{"formula": "TeCrO₆", "sg": "#6", "xc": "PBE+D3(BJ)", "conventional cell volume (8 atoms) [Å³]": 115.8}
{"formula": "Sn₃Sb₆Te₇Se₅", "sg": "#1", "xc": "rev-vdW-DF2", "conventional cell volume (Z = 1) [Å³]": 637.8}